First-principles data

compound & space group & functional & net moment [μB/atom] \\
\hline
LaCoSi2 & Cmcm & r²SCAN & 0.00 \\
RbCrP2Se7 & C2 & r2SCAN+rVV10 & 0.00 \\